First-principles data

According to r2SCAN, FeNi₃ intermetallic in Imm2, #44 has a unit cell volume (8 atoms) of 86.88 Å³.
At the PBEsol level, PuAl₂ intermetallic in Cmmm, #65 shows a unit cell volume (Z = 2) of 109.2 Å³.
At the r2SCAN+rVV10 level, Na2Zn7Sn2As8 in Pmmn shows a unit cell volume of 835.6 Å³, a number of formula units Z of 2 and a volume per atom of 21.99 Å³.
According to r2SCAN+D3(BJ), tantalum zirconium telluride (TaZr₂Te₆) in P3̄m1, #164 has a volume of the unit cell (9 atoms) of 264.5 Å³.